Calculated properties

At the r2SCAN+rVV10 level, Pb5S6Sn (C2/m) shows a conduction-band effective mass along the [101] axis of 0.17 m_e, a conduction-band effective mass along the [10−1] axis of 0.17 m_e and an effective electron mass in the b direction of 0.18 m_e.
According to r2SCAN+rVV10, In2Mg3S6 (P3m1) has an effective mass of conduction electrons within the a–b plane of 0.29 m_e and a conduction-band effective mass along c of 0.36 m_e.